DFT results

At the r2SCAN+SOC level, SrPd2SiP (I4mm) shows a unit cell volume (Z = 2) of 179.6 Å³ and a volume per atom of 17.96 Å³.